First-principles data

r2SCAN+U gives calcium manganese oxide (CaMn₂O₄) [Cmcm] a calculated lowest direct bandgap of 0.31 eV.
r2SCAN+rVV10 gives indium bismuthide [P4/nmm] (at 300 K) a third-order anharmonic force in classically sampled thermal configurations as a percent of the harmonic force of 28, a percentage share of four-phonon interactions in the scattering of heat-conducting phonons of 16 and a tunnelling contribution as a percentage of thermal conductivity of 3.